Calculated properties

a switching path (energies and Berry phases in r2SCAN) run on layered perovskite Nb2Sr2O7 (space group No. 36) finished: ideal switching field = 2.7 MV/cm
DFT (PBE) run on BeNi3W2 (space group No. 194) finished: density = 12.97 g/cm³, energy above competing phases = 78 meV/atom, cohesive energy = 5.93 eV/atom, states at Fermi level = 1.12 per eV per atom